{"formula": "Pr₅Ru₃Al₂", "sg": "I2₁3, no. 199", "case": "recoil-free γ-ray resonance absorption by ruthenium-99", "xc": "r²SCAN", "Ru Mössbauer shift δ (w.r.t. Ru metal) [mm/s]": 0.02, "electric quadrupole interaction parameter eQV_zz for ruthenium [mm/s]": -1.11, "principal component of the electric field gradient at the ruthenium site [×10²¹ V/m²]": -14.4, "asymmetry parameter η of the Ru EFG tensor": 0.90}
{"formula": "TlTe", "sg": "I4/mcm", "xc": "r²SCAN+rVV10", "average partial charge on thallium by Bader partitioning [e]": 0.43, "average partial charge on tellurium by Bader partitioning [e]": -0.43}